Simulation summary

[r2SCAN] Y5Ir2 (space group C2/c): QTAIM atomic charge q(Ir) = -3.18 e